Calculated properties

At the r²SCAN level, FePt in C2/m shows a mean Bader basin volume (Fe) of 10.4 Å³ and a mean Bader basin volume (Pt) of 17.6 Å³.
According to r²SCAN, tetragonal Ta2Ge in I4/mmm, No. 139 (lattice parameters set to Ta2Sn values) has an elastic Debye temperature of 286.5 K.